hybrid DFT (HSE06) run on cubic AuSc2Zn [Fm-3m] finished: unit-cell volume = 307.2 Å³, number of formula units Z = 4
hybrid DFT (HSE06) run on YInAl2N4 [I-4] finished: unit-cell volume = 210.5 Å³, number of atoms in the cell = 16
DFT (r2SCAN) run on monoclinic Ti4ScN5 [C2/m] finished: unit-cell volume (20 atoms) = 196.0 Å³
DFT (r2SCAN) run on CaAuSb [F-43m] finished: volume of the conventional unit cell = 309.8 Å³, number of atoms in the cell = 12
r2SCAN+D4 run on tetragonal ThNCl [P4/nmm] finished: cell volume (Z = 2) = 115.9 Å³, volume per atom = 19.32 Å³
r2SCAN+U run on trigonal Mn3Li2SiO6 [P31m] finished: unit cell volume (12 atoms) = 142.2 Å³
SevenNet-0 (machine-learned potential) run on tetragonal Ni2CoSi2 [I4/mmm] finished: unit cell volume (Z = 2) = 123.8 Å³
DFT (PBEsol) run on rhombohedral AlB [R-3m] finished: volume of the unit cell (hexagonal axes) = 127.2 Å³, number of formula units Z = 6, volume per atom = 10.60 Å³
hybrid DFT (HSE06) run on triclinic FeInCl6 [P-1] finished: unit-cell volume (Z = 1) = 188.3 Å³, volume per atom = 23.54 Å³
r2SCAN+rVV10+SOC run on Zr3Si4C7 [R3m] finished: unit cell volume (hexagonal axes) = 537.5 Å³, number of atoms in the cell = 42
MACE-MPA-0 (machine-learned potential) run on tetragonal Ga2NiRuLa [P4/nmm] finished: cell volume = 185.7 Å³, number of formula units Z = 2, volume per atom = 18.57 Å³
r2SCAN+rVV10 run on Mg3BN3 [P63/mmc] finished: cell volume V (14 atoms) = 172.2 Å³
DFT (r2SCAN) run on hexagonal Na2O2 [P-62m] finished: conventional cell volume = 145.4 Å³, number of formula units Z = 3
DFT (r2SCAN) run on orthorhombic MoHf2Si6 [C222] finished: unit-cell volume = 270.4 Å³, number of atoms in the cell = 18
optB88-vdW run on trigonal GaIn5SbAs5 [P3m1] finished: unit-cell volume = 360.5 Å³, number of atoms in the cell = 12
GFN1-xTB (tight binding) run on SnSi4C5 [P3m1] finished: unit cell volume (10 atoms) = 116.5 Å³, volume per atom = 11.65 Å³